DFT results

Ba2HfF8 (space group Pnma)
functional: r²SCAN
single-crystal elastic constant C44: 33.3 GPa
single-crystal elastic constant C55: 24.5 GPa
single-crystal elastic constant C66: 26.0 GPa

a-In2O3-Ga2O3-ZnO (molar ratio 31:27.8:41.3)
functional: r2SCAN+rVV10
remark: a learned potential made the glass; this method failed its lab check; its conductivities tend to be low
Allen-Feldman thermal conductivity at 300 K: 0.782 W/m-K
thermal diffusivity at 300 K: 0.301 mm²/s

orthorhombic La3PSe2 (space group Immm)
functional: r2SCAN+rVV10
unscreened free-electron (Drude) plasma energy: 4.48 eV
lowest principal unscreened plasma frequency: 3.97 eV
lowest plasmon energy: 1.72 eV
width of the transparent region above the plasmon frequency: 0.07 eV
solar absorptivity of the opaque material: 54 %
light transmittance τv of a 10 nm layer: 78 %

cubic Sc4IrGa12 (space group Im-3m)
functional: r²SCAN
DOS at the Fermi level: 0.27 per eV per atom

orthorhombic GaGeI (space group Cmcm)
functional: r2SCAN+rVV10
hole eff. mass (a direction): 0.059 m_e
effective hole mass parallel to b: 1.4 m_e
c-axis hole mass mh,c: 1.8 m_e

rhombohedral Ir3Pt (space group R-3m)
functional: r²SCAN
mean imaginary part of the interband dielectric function from 800 to 2500 nm: 93

triclinic FeP2TeO8 (space group P-1)
functional: r2SCAN+U
shear modulus μ: 16.6 GPa
tensile modulus: 38.4 GPa
ν: 0.16
volumetric mass density: 3.66 g/cm3
bulk modulus B: 14.4 GPa
elastic anisotropy index Aᵁ: 2.8

orthorhombic La11Rh4Ga9 (space group Cmmm)
functional: r²SCAN
volume per atom: 24.9 Å³/atom

zinc-blende GaAs (space group F-43m), N on As's site next to Se on As's site
functional: HSE
pairing energy (energy released on pairing) for EF at the VBM: 0.03 eV
pairing energy (energy released on pairing) for EF at midgap: 0.03 eV
pairing energy (energy released on pairing) for neutral pair from neutral constituents: 0.03 eV

rhombohedral tungsten diboride (WB2) (space group R-3m)
functional: r²SCAN
lowest zone-center optical phonon frequency (negative if imaginary): 139.1 cm-1

trigonal SnPtS2Se2 (space group P3m1)
functional: revTPSS
remark: doubtful: it includes the strain energy of another functional's geometry
formation enthalpy: -0.37 eV/atom

triclinic K2CdCr2O8·2H2O(001) slab (space group P-1), outermost layer H, subsurface 2 O
functional: r²SCAN
H surface-atom displacement along the outward normal, referenced to the slab center: -0.26 Å

Ni2RhPt3 (space group P4/mmm)
functional: r²SCAN
net magnetic moment μ: 0.68 μB per atom

Sc4TiAu5 (space group P4/mmm)
functional: r²SCAN
volume per atom: 18.9 Å³/atom

hexagonal Sc3Zr3NiTe2 (space group P-62m)
functional: r²SCAN
DOS at EF with SOC: 0.71 per eV per atom

B2 PdAl (space group Pm-3m)
functional: r2SCAN+rVV10
calculated band gap: 0.00 eV

Co4Ni5 (space group I4/mmm)
functional: r²SCAN
volumetric mass density: 9.23 g/cm3
energy relative to competing phases: 25 meV per atom
cohesive energy: 4.68 eV/atom
density of states at the Fermi energy: 1.11 per eV per atom

YZrAg (space group Cmcm)
functional: r²SCAN
interband contribution to ε2 at 3 eV: 10
interband contribution to ε2 at 5 eV: 5.5

orthorhombic Ba4GdSbO8 (space group Cmmm)
functional: r²SCAN
effective mass of electrons: 0.57 m_e

β-gallium(III) oxide (space group C2/m), complex of C incorporated on the O sublattice and Zr incorporated on the Ga sublattice
functional: HSE
remark: shallow levels aren't counted
minimum stable defect charge q: -1 e

tetragonal MgZr4Co5 (space group P4/mmm)
functional: r²SCAN
volume per atom: 16.1 Å³/atom

β-(InxGa1−x)2O3 (x = 0.125)/β-(AlxGa1−x)2O3 (x = 0.75), strained to β-Al0.5Ga1.5O3 (010)
functional: a dielectric-dependent hybrid with spin–orbit coupling
band offset CBM(β-Al1.5Ga0.5O3) − CBM(β-In0.25Ga1.75O3): 1.77 eV
calculated Eg(β-In0.25Ga1.75O3): 4.89 eV
calculated Eg(β-Al1.5Ga0.5O3): 6.78 eV

YFeNi4 (space group Cmmm), (010) surface, ending in Ni over 2 Ni
functional: r²SCAN
WF: 4.83 eV

tetragonal LaHfIr2Al (space group I-4m2)
functional: r²SCAN
5d orbital population per La atom (occupied states): 2.1
lanthanum 5d band centre (filled states only, Fermi level at zero): -2.79 eV
4f orbital population per La atom (occupied states): 0.2
lanthanum 4f band centre (filled states only, Fermi level at zero): -2.23 eV
5d orbital population per Hf atom (occupied states): 2.9
hafnium 5d band centre (filled states only, Fermi level at zero): -2.94 eV

tetragonal Ir10CoNi (space group I4/mmm)
functional: GGA-PBEsol
lowest zone-center optical phonon frequency (negative if imaginary): 81.36 cm-1

Sr3Al2As4 (space group C2/c), interstitial H
functional: r2SCAN+rVV10, against HSE06's band edges
energy separation between the deepest defect level and the nearest band edge: 0.46 eV
donor ionization energy ΔED from the conduction band edge: 1.32 eV
acceptor ionization energy: 0.46 eV
formation energy of interstitial H⁺ with the Fermi level at the valence band maximum: 0.83 eV

ThCr2Ge2 (space group I4/mmm)
functional: r²SCAN
net magnetic moment μ: 0.00 μB per atom

hexagonal CoIr3 (space group P63/mmc)
functional: r²SCAN
volume per atom: 13.6 Å³/atom

cubic Rb4NaZn3F12 (space group Im-3m)
functional: r²SCAN
magnetic moment at the Zn site: 0.12 μ_B

hexagonal Zr2PTe (space group P63/mmc)
functional: r²SCAN
optical reflectivity R at 450 nm: 36 %
optical reflectivity R at 550 nm: 40 %
optical reflectivity R at 633 nm: 41 %
optical reflectivity R at 650 nm: 43 %

monoclinic C8H5NO3 (space group P21/c)
functional: r2SCAN+rVV10
effective mass of electrons: 5.20 m_e

rhombohedral CuNiF2 (space group R-3m)
functional: r2SCAN+U+rVV10
reflectance dip wavelength: 490 nm
reflectivity at the bottom of the spectral dip: 29 %